- Cd₃Zn₂S₅ (100) [Imm2], 5.9 Å film: HSE06 surface ionization energy 6.5 eV
- Ba4Nb2O9 [P63/m], (10-10) surface, ending in 2 Ba (out of Ba2Nb2) over 2 O, O, O, 2 Nb (out of Ba2Nb2) and 2 O, from the bulk band edges: r²SCAN surface ionization energy 4.0 eV
- Lu₂Cu₂O₅ (100) [Pna2₁], a half layer of O termination above Cu, Lu, a half layer of O, O, 2 O, Lu, Cu, Cu, Lu, 2 O, O, 2 O, Lu, Cu, Cu, Lu, 2 O, O, 2 O, Lu, Cu, Cu, Lu, 2 O and O, from the bulk band edges: HSE06 surface ionization energy 6.8 eV
- RuP₃O₉ (011̄) [P1̄], O termination above P, from the bulk band edges: r²SCAN surface ionization energy 7.4 eV
- La₄Tc₃O₁₂ (0001) [R3̄]: r²SCAN surface ionization energy 3.7 eV
- GaMoO4 [I41md], (110) surface, ending in half a plane of O over half a plane of O, GaMo, 2 O, 2 O and GaMo, from the bulk band edges: r²SCAN+U surface ionization energy 7.6 eV
- CaAgSb (010) [Pnma], 4.6 Å film: LDA surface ionization energy 4.2 eV
- YAgHfS₄ (110) [Imma], a half layer of Ag termination above S, from the bulk band edges: HSE06 surface ionization energy 5.8 eV
- Rb₂LiDyBr₆ (100) [Fm3̄m], a half layer of Rb₂Br₂ termination above LiDyBr₄, from the bulk band edges: r²SCAN+rVV10 (remark: 4f levels left out) surface ionization energy 6.2 eV
- Ca2FeSbO6 [P21/c], (001) surface, ending in 2 O over FeSb, from the bulk band edges: HSE06 surface ionization energy 7.0 eV
- sulvanite-type copper vanadium telluride (100): r²SCAN+rVV10 surface ionization energy 4.4 eV
- SrCoF₅ (110) [C2/c], F termination above F and F, from the bulk band edges: HSE06 surface ionization energy 11.6 eV
- GeIrS [P21/c], (100) surface: r²SCAN+rVV10 surface ionization energy 5.6 eV
- C₂₀H₂₈CoNa₂O₂₆ (111) [P1̄], HO₃ termination above CH₅O, from the bulk band edges: HSE06 surface ionization energy 6.6 eV
- Bi₂MoO₆ (130) [Cmce]: r²SCAN surface ionization energy 7.0 eV
- Ca₃SiN₃F (021) [C2/c], a half layer of Ca₂N₂ termination above Ca, from the bulk band edges: r²SCAN surface ionization energy 3.0 eV